Bi [C2/m] / r²SCAN+rVV10 / share of the equilibrium shape on its main form of face 22 % / mean surface energy of the equilibrium shape 0.43 J/m² / formation energy of a 5 nm particle 0.181 eV per atom [measured: Bi (phase not stated): mean surface energy = 0.55 J/m² (523 K)]
BaAc5Se8 [I-4] / r²SCAN+rVV10 (remark: 51% if the elements aren't told apart) / share of the equilibrium shape on its main form of face 21 %